With r2SCAN meta-GGA, we obtain for Ti4NbIr in C2/m a V_zz(Nb) of 5.78 ×10²¹ V/m², a Nb-site field-gradient asymmetry parameter of 0.88, an abs(C_Q) for Nb of 44.8 MHz and a highest-frequency Nb NQR line of 6.97 MHz.
Calculations on Cu3Sn3S8 in R-3m with r2SCAN meta-GGA yield a V_zz(Sn) of 4.85 ×10²¹ V/m² and a Sn-site field-gradient asymmetry parameter of 0.25.
Calculations on CsPbBrF2 in Cmcm with r2SCAN meta-GGA yield a V_zz(Cs) of -5.76 ×10²¹ V/m², a Cs-site field-gradient asymmetry parameter of 0.29, an abs(C_Q) for Cs of 0.477 MHz, a highest-frequency Cs NQR line of 0.101 MHz, a V_zz(Pb) of 14.3 ×10²¹ V/m² and a Pb-site field-gradient asymmetry parameter of 0.57.
Calculations on Ca3Au3Si in C2/m with r2SCAN meta-GGA yield a V_zz(Si) of 2.49 ×10²¹ V/m².
With r2SCAN meta-GGA, we obtain for SrAu4 in C2/m a V_zz(Sr) of 5.18 ×10²¹ V/m², a Sr-site field-gradient asymmetry parameter of 0.82, an abs(C_Q) for Sr of 38.2 MHz and a highest-frequency Sr NQR line of 6.00 MHz.
Calculations on YHfCo4 in F-43m with r2SCAN meta-GGA yield a V_zz(Y) of 0.00 ×10²¹ V/m², a V_zz(Hf) of 0.00 ×10²¹ V/m², a V_zz(Co) of -4.54 ×10²¹ V/m², a Co-site field-gradient asymmetry parameter of 0.00, an abs(C_Q) for Co of 46.1 MHz and a highest-frequency Co NQR line of 9.88 MHz.
Calculations on Rb-struvite (RbMgPO4·6H2O) with r2SCAN+rVV10 yield a V_zz(Rb) of -4.61 ×10²¹ V/m², a Rb-site field-gradient asymmetry parameter of 0.39, an abs(C_Q) for Rb of 14.9 MHz, a highest-frequency Rb NQR line of 7.63 MHz, a V_zz(Mg) of 0.79 ×10²¹ V/m² and a Mg-site field-gradient asymmetry parameter of 0.27.
With r2SCAN+U, we obtain for Ra2MnWO6 in Fm-3m a V_zz(Ra) of 0.00 ×10²¹ V/m², a V_zz(Mn) of 0.00 ×10²¹ V/m², a V_zz(W) of -0.03 ×10²¹ V/m², a W-site field-gradient asymmetry parameter of 0.00, a V_zz(O) of 2.83 ×10²¹ V/m² and an O-site field-gradient asymmetry parameter of 0.00.
Calculations on Ag5AsSe4 in P1 with r2SCAN+rVV10 yield a V_zz(As) of -14.2 ×10²¹ V/m², an As-site field-gradient asymmetry parameter of 0.19, an abs(C_Q) for As of 106 MHz and a highest-frequency As NQR line of 53.5 MHz.
Calculations on CsRb(BF4)2 in R-3m with r2SCAN meta-GGA yield a V_zz(Cs) of 4.53 ×10²¹ V/m², a Cs-site field-gradient asymmetry parameter of 0.00, an abs(C_Q) for Cs of 0.376 MHz, a highest-frequency Cs NQR line of 0.080 MHz, a V_zz(Rb) of -3.70 ×10²¹ V/m² and a Rb-site field-gradient asymmetry parameter of 0.00.
Calculations on Sc3RhInAl2Ge2 in Amm2 with r2SCAN meta-GGA yield a V_zz(Rh) of -4.27 ×10²¹ V/m², a Rh-site field-gradient asymmetry parameter of 0.02, a V_zz(In) of -11.9 ×10²¹ V/m², an In-site field-gradient asymmetry parameter of 0.54, an abs(C_Q) for In of 222 MHz and a highest-frequency In NQR line of 36.1 MHz.
With r2SCAN+rVV10, we obtain for K2Na3TlI6 in C2/m a V_zz(K) of -0.52 ×10²¹ V/m², a K-site field-gradient asymmetry parameter of 0.03, an abs(C_Q) for K of 0.760 MHz, a highest-frequency K NQR line of 0.380 MHz, a V_zz(Tl) of -2.50 ×10²¹ V/m² and a Tl-site field-gradient asymmetry parameter of 0.17.